Calculated properties

| Formula | Space group | Functional | Volume of the unit cell [Å³] | Number of atoms in the cell | Volume per atom [Å³] |
|---|---|---|---|---|---|
| AlBNP | C2/m | rev-vdW-DF2 | 205.0 | 16 | 12.81 |